Simulation summary

Crystal; Space group; Functional; Plasma frequency [eV]; Rms Fermi velocity [×10⁵ m/s]; Resistivity times mean free path [×10⁻¹⁶ Ω m²]; Lowest plasma frequency [eV]; Highest plasma frequency [eV]; Resistivity times mean free path along best axis [×10⁻¹⁶ Ω m²]
Ta3V3Ir2; Pmm2; r²SCAN; 3.67; 4.18; 15.9; 3.63; 3.72; 15.6